Calculated properties

We ran r2SCAN on Cu₄HgSn [F4̄3m] and found that its bulk modulus is 115 GPa.

We ran r2SCAN on boron carbide [Cm] and found that its bulk modulus is 246 GPa. Experimentally, B4C (rhombohedral, R-3m) has a bulk modulus of 254 GPa (298 K).

When Mg4Pd2Au3 [C2/m] is calculated with r2SCAN, the bulk modulus is 106 GPa.

We ran r2SCAN on ZrGe₂O₆ [P3̄1m] and found that its bulk modulus is 233 GPa.

When La₂Rh₃PdP₄ [P4̄m2] is calculated with r2SCAN, the bulk modulus is 153 GPa.

We ran r2SCAN+U on columbite-type nickel metavanadate and found that its bulk modulus is 168 GPa.

We ran r2SCAN on CeUSbN₂ [I4mm] and found that its bulk modulus is 84 GPa.

When La₂CuSbS₅ [Ima2] is calculated with r2SCAN, the bulk modulus is 65 GPa.

We ran r2SCAN+rVV10 on C₁₂H₁₀N₂S₂ [P2₁] and found that its bulk modulus is 11 GPa.

When Au₃Zn₂Al₂ [C2/m] is calculated with r2SCAN, the bulk modulus is 115 GPa.

When CrB-type yttrium monosilicide is calculated with r2SCAN, the bulk modulus is 93 GPa.

We ran r2SCAN on Mg₃₂Hf₄BiN₃ [P3̄m1] and found that its bulk modulus is 52 GPa.